Simulation summary

[r²SCAN+rVV10] Ga7AlBi8 [F-43m]: unit-cell volume = 2021 Å³, number of formula units Z = 4
[r²SCAN] Rb3YF6 [P21/c]: volume of the conventional unit cell = 416.4 Å³, number of atoms in the cell = 20, volume per atom = 20.82 Å³
[PBEsol] Mg2Cd3ZnS6 [P2/m]: cell volume V = 222.8 Å³, number of formula units Z = 1
[r²SCAN+rVV10] RbNa2PuI6 [R3]: volume of the unit cell (hexagonal axes, Z = 3) = 1265 Å³
[PET-OMat-S (machine-learned potential)] Co2Ni2GeSi3 [Pm]: volume of the conventional unit cell = 98.81 Å³, number of formula units Z = 1
[r²SCAN+rVV10] Ni2Cu2Zn3Ge [Pmmn]: volume of the conventional unit cell = 192.5 Å³, number of atoms in the cell = 16
[r²SCAN] HfTi2N4 [C2/m]: cell volume (Z = 2) = 161.7 Å³
[HSE06+D3] AgC4N3 [Ima2]: cell volume = 494.7 Å³, number of atoms in the cell = 32, volume per atom = 15.46 Å³
[r²SCAN+rVV10] NiTa2Se3S2 [Cmcm]: unit-cell volume (32 atoms) = 676.2 Å³
[r²SCAN] NbMoN2 [P-3m1] (remark: doubtful: the cell's symmetry or starting geometry may have kept it from a lower structure): unit-cell volume = 41.51 Å³, number of formula units Z = 1, volume per atom = 10.38 Å³
[PBEsol] beta-cristobalite AlPO4 [F-43m]: cell volume V = 431.2 Å³, number of atoms in the cell = 24
[SevenNet-0 (machine-learned potential)] MgMnS2 [R3m] (remark: not the ground state): volume of the unit cell (hexagonal axes) = 270.9 Å³, number of formula units Z = 3
[SevenNet-0 (machine-learned potential)] SrCaLa2Pt8 [C2/m] (remark: doubtful: it relaxed to a cell whose proportions differ from the given one's by over 8%): unit cell volume (24 atoms) = 548.6 Å³
[PBEsol] MgZnO2 [R-3m]: cell volume (hexagonal axes) = 114.5 Å³, number of atoms in the cell = 12
[r²SCAN] HfNb2C3 [Immm]: cell volume = 139.4 Å³, number of atoms in the cell = 12
[r²SCAN+rVV10] Fe3Ge [I4/mmm]: cell volume (Z = 2) = 96.16 Å³